Computed values

MgS (space group P6_3mc, #186) by DFT (LDA) => cell volume V 263.3 Å³, number of atoms in the cell 12
PbGe3 (space group R-3m, #166) by MACE-MPA-0 (machine-learned potential) => cell volume V (hexagonal axes) 664.7 Å³, number of formula units Z 6